tetragonal Co1 Fe4 Ni1 Pd2 (I4/mmm)
functional: DFT-r2SCAN
density of electronic states g(E) within roughly 0.2 eV on either side of the Fermi level: 0.834 states/eV per atom
spin polarisation in the vicinity of the Fermi level: -68.87 %
modulus of rigidity (Hill average): 56.96 GPa
VRH Young's modulus: 154.0 GPa
elastic stiffness constant C11: 238.3 GPa
elastic stiffness constant C12: 108.2 GPa

cubic Mo1 Nb2 Ti1 (F-43m)
functional: DFT-PBEsol
density of electronic states g(E) within roughly 0.2 eV on either side of the Fermi level: 1.464 states/eV per atom
Fermi velocity averaged over the Fermi surface: 4.560 10⁵ m/s
modulus of rigidity (Hill average): 33.48 GPa
VRH Young's modulus: 94.72 GPa
elastic stiffness constant C11: 259.4 GPa
elastic stiffness constant C12: 147.4 GPa

orthorhombic Ag1 La2 Pd2 (Cmmm)
functional: vdW-DF-cx
density of electronic states g(E) within roughly 0.2 eV on either side of the Fermi level: 0.701 states/eV per atom

tetragonal Cu1 S4 Sb1 Tl2 (I-42m)
functional: WC
density of electronic states g(E) within roughly 0.2 eV on either side of the Fermi level: 0.400 states/eV per atom

rhombohedral C5 Ti1 V4 (R-3m), at 1.5 GPa
functional: DFT-PBEsol
density of electronic states g(E) within roughly 0.2 eV on either side of the Fermi level: 0.417 states/eV per atom

trigonal Mo1 Nb1 S6 W1 (P3m1), -3% uniaxial strain along [11-20]
functional: HSE06+D3(BJ)
density of electronic states g(E) within roughly 0.2 eV on either side of the Fermi level: 0.213 states/eV per atom
strain energy: 11.51 meV atom⁻¹
axial stress under uniaxial loading (tensile positive): -7.752 GPa

La2Rh2PdSn3 (Amm2), +1% biaxial strain in the (001) plane
functional: DFT-PBEsol
density of electronic states g(E) within roughly 0.2 eV on either side of the Fermi level: 0.662 states/eV per atom
strain energy: 1.650 meV atom⁻¹
mean biaxial stress (tension positive): 1.087 GPa

monoclinic Pt1 Se1 Te1 (C2/m)
functional: rVV10
density of electronic states g(E) within roughly 0.2 eV on either side of the Fermi level: 0.386 states/eV per atom
modulus of rigidity (Hill average): 27.57 GPa
VRH Young's modulus: 70.22 GPa
ν_H: 0.273
isotropic aggregate V_P: 3.124 km s⁻¹
polycrystalline transverse sound velocity: 1.745 km s⁻¹

tetragonal Co1 Si1 Y1 (P4/nmm)
functional: vdW-DF-cx
density of electronic states g(E) within roughly 0.2 eV on either side of the Fermi level: 0.958 states/eV per atom
largest on-site spin moment: 0.000 Bohr magnetons

orthorhombic Ba1 Ga5 Ir2 (Immm)
functional: r2SCAN+D3(BJ)
density of electronic states g(E) within roughly 0.2 eV on either side of the Fermi level: 0.401 states/eV per atom

PdCu3Ga3 (P63/m), (0001) surface, 10.4 Å film
functional: DFT-r2SCAN
density of electronic states g(E) within roughly 0.2 eV on either side of the Fermi level: 0.381 states/eV per atom

orthorhombic C4 Hf1 Ti2 (Immm)
functional: BLYP
density of electronic states g(E) within roughly 0.2 eV on either side of the Fermi level: 0.293 states/eV per atom

hexagonal Ag1 Cd3 La2 (P-6m2)
functional: DFT-HSE06
density of electronic states g(E) within roughly 0.2 eV on either side of the Fermi level: 0.598 states/eV per atom

NbS2 (R-3m), at 1 GPa
functional: DFT (LDA)
density of electronic states g(E) within roughly 0.2 eV on either side of the Fermi level: 0.620 states/eV per atom
Fermi velocity averaged over the Fermi surface: 4.304 10⁵ m/s

hexagonal C2 Hf4 In1 Sb1 (P-6m2), at 5 GPa
functional: DFT-HSE06
remark: doubtful: the average over energy may be far from the value at the Fermi level itself, and can even change the other way
density of electronic states g(E) within roughly 0.2 eV on either side of the Fermi level: 0.247 states/eV per atom

hexagonal As1 B2 Nb4 Sn1 (P-6m2)
functional: TM
density of electronic states g(E) within roughly 0.2 eV on either side of the Fermi level: 0.397 states/eV per atom

orthorhombic Mn1 W3 (Cmmm)
functional: DFT-r2SCAN
density of electronic states g(E) within roughly 0.2 eV on either side of the Fermi level: 0.620 states/eV per atom
Fermi velocity averaged over the Fermi surface: 4.709 10⁵ m/s
spin polarisation in the vicinity of the Fermi level: -2.83 %
largest on-site spin moment: 2.916 Bohr magnetons

Pt6CdAl (P4/mmm), on the lattice of Pt6InAl
functional: DFT-HSE06
density of electronic states g(E) within roughly 0.2 eV on either side of the Fermi level: 0.543 states/eV per atom

cubic Mo1 V1 (Fd-3m)
functional: DFT-r2SCAN
density of electronic states g(E) within roughly 0.2 eV on either side of the Fermi level: 0.848 states/eV per atom
Fermi velocity averaged over the Fermi surface: 5.300 10⁵ m/s

orthorhombic Ga2 Pb1 Sn1 Sr3 (Imm2)
functional: r2SCAN+SOC
density of electronic states g(E) within roughly 0.2 eV on either side of the Fermi level: 0.277 states/eV per atom

rhombohedral Fe3 Si2 (R-3m)
functional: SCAN+rVV10
density of electronic states g(E) within roughly 0.2 eV on either side of the Fermi level: 0.543 states/eV per atom
spin polarisation in the vicinity of the Fermi level: -21.68 %
largest on-site spin moment: 1.903 Bohr magnetons

orthorhombic Cu1 Ir1 Mo4 Ta1 W1 (Pmm2), +3% biaxial strain in the (010) plane
functional: r2SCAN+SOC
remark: doubtful: the average over energy may be far from the value at the Fermi level itself, and can even change the other way
density of electronic states g(E) within roughly 0.2 eV on either side of the Fermi level: 1.020 states/eV per atom

IrAl6Si2 (P-62m), (10-10) surface, 17.3 Å film
functional: r2SCAN+SOC
density of electronic states g(E) within roughly 0.2 eV on either side of the Fermi level: 0.196 states/eV per atom

CS2 (P63/mmc)
functional: DFT (LDA)
density of electronic states g(E) within roughly 0.2 eV on either side of the Fermi level: 0.563 states/eV per atom
E − E(Pa-3): 1122 meV atom⁻¹

tetragonal Ag1 Mo1 Nb2 Ru4 (P4/mmm), -3% biaxial strain in the (001) plane
functional: DFT-PBEsol
density of electronic states g(E) within roughly 0.2 eV on either side of the Fermi level: 0.909 states/eV per atom
mean biaxial stress (tension positive): -1.105 GPa

rhombohedral Ag6 Pd7(10-11) surface (R-3m), 8.8 Å film
functional: DFT-r2SCAN
density of electronic states g(E) within roughly 0.2 eV on either side of the Fermi level: 0.680 states/eV per atom

trigonal Au1 Ni2 Sn2 (P3m1), at 3 GPa
functional: DFT-HSE06
density of electronic states g(E) within roughly 0.2 eV on either side of the Fermi level: 0.289 states/eV per atom

tetragonal Au2 Mg1 Sc1 Y1 (I-4m2)
functional: HISS
density of electronic states g(E) within roughly 0.2 eV on either side of the Fermi level: 0.621 states/eV per atom

SrPb2Bi (P4/mmm), -1.6% biaxial strain in the (110) plane
functional: OFR2
density of electronic states g(E) within roughly 0.2 eV on either side of the Fermi level: 0.581 states/eV per atom
Fermi velocity averaged over the Fermi surface: 6.069 10⁵ m/s
strain energy: 4.227 meV atom⁻¹
mean biaxial stress (tension positive): -1.228 GPa

tetragonal Pd1 Si2 V1 (P4/mmm)
functional: DFT-HSE06
density of electronic states g(E) within roughly 0.2 eV on either side of the Fermi level: 0.491 states/eV per atom
Fermi velocity averaged over the Fermi surface: 5.084 10⁵ m/s

tetragonal Ge1 Nb7 (I4/mmm), +3% uniaxial strain along [110]
functional: LDA (VWN)
density of electronic states g(E) within roughly 0.2 eV on either side of the Fermi level: 1.138 states/eV per atom

ZrSnSe2Te2 (P2/m)
functional: r2SCAN+D3(BJ)
density of electronic states g(E) within roughly 0.2 eV on either side of the Fermi level: 0.300 states/eV per atom
modulus of rigidity (Hill average): 12.46 GPa
VRH Young's modulus: 32.44 GPa
ν_H: 0.302